Simulation summary

With r2SCAN, we obtain for trigonal Al₂GeLa₆S₁₄ in P3 (at 600 K) a median phonon mean free path for heat conduction of 25 nm, a median speed of heat-carrying phonons of 2.5 km s⁻¹ and a median relaxation time of heat-carrying phonons of 7.6 ps.
Calculations on cubic Mg₆MnO₈ in Fm3̄m (at 300 K) with r2SCAN+U yield a median phonon mean free path for heat conduction of 44 nm, a median speed of heat-carrying phonons of 5.2 km s⁻¹ and a median relaxation time of heat-carrying phonons of 8.4 ps.
Calculations on ilmenite-type zinc metastannate (at 300 K) with r2SCAN yield a median phonon mean free path for heat conduction of 47 nm, a median speed of heat-carrying phonons of 3.3 km s⁻¹ and a median relaxation time of heat-carrying phonons of 12 ps.
With r2SCAN+rVV10, we obtain for BaMnSe2 in P21/c (at 300 K) a median phonon mean free path for heat conduction of 25 nm, a median speed of heat-carrying phonons of 1.7 km s⁻¹ and a median relaxation time of heat-carrying phonons of 13 ps.